First-principles data

| compound | symmetry | functional | result |
|---|---|---|---|
| Y3SiTe2 | Immm | r2SCAN+rVV10 | interband ε2 (0.5 eV) 2.8; interband ε2 (0.75 eV) 1.0; interband ε2 (1 eV) 1.0; interband ε2 (1.25 eV) 3.0; interband ε2 (1.5 eV) 5.0; interband ε2 (2 eV) 9.1 |
| Mo5Cr3 | Cmmm | DFT-r2SCAN | interband ε2 (3 eV) 29; interband ε2 (5 eV) 15 |
| HfTi2Ag | P4/mmm | DFT-r2SCAN | interband ε2 (0.5 eV) 81; interband ε2 (0.75 eV) 47; interband ε2 (1 eV) 36; interband ε2 (1.25 eV) 36; interband ε2 (1.5 eV) 40; interband ε2 (2 eV) 24 |
| MgTa5C6 | C2/m | DFT-r2SCAN | interband ε2 (0.5 eV) 54; interband ε2 (0.75 eV) 30; interband ε2 (1 eV) 23; interband ε2 (1.25 eV) 16; interband ε2 (1.5 eV) 12; interband ε2 (2 eV) 10 |
| Hf2Pd3Hg | P4mm | DFT-r2SCAN | interband ε2 (3 eV) 15; interband ε2 (5 eV) 13 |
| Zr3InN | Cmcm | DFT-r2SCAN | interband ε2 (3 eV) 14; interband ε2 (5 eV) 7.6 |
| IrIn6Bi2 | Amm2 | r2SCAN+rVV10 | interband ε2 (0.5 eV) 82; interband ε2 (0.75 eV) 56; interband ε2 (1 eV) 54; interband ε2 (1.25 eV) 50; interband ε2 (1.5 eV) 46; interband ε2 (2 eV) 31 |
| Pd2Au4Bi3 | C2/m | DFT-r2SCAN | interband ε2 (0.5 eV) 84; interband ε2 (0.75 eV) 50; interband ε2 (1 eV) 38; interband ε2 (1.25 eV) 26; interband ε2 (1.5 eV) 19; interband ε2 (2 eV) 22 |
| Sc12Cu5In | Immm | DFT-r2SCAN | interband ε2 (3 eV) 8.7; interband ε2 (5 eV) 6.3 |
| Au6Zn2In | C2/m | DFT-r2SCAN | interband ε2 (3 eV) 8.5; interband ε2 (5 eV) 4.2 |
| SrZn5Ga7 | Imm2 | DFT-r2SCAN | interband ε2 (0.5 eV) 219; interband ε2 (0.75 eV) 132; interband ε2 (1 eV) 101; interband ε2 (1.25 eV) 61; interband ε2 (1.5 eV) 43; interband ε2 (2 eV) 27 |
| Ba2Mg4Sn3Sb | P-4m2 | DFT-r2SCAN | interband ε2 (0.5 eV) 11; interband ε2 (0.75 eV) 8.5; interband ε2 (1 eV) 4.9; interband ε2 (1.25 eV) 5.2; interband ε2 (1.5 eV) 8.6; interband ε2 (2 eV) 15 |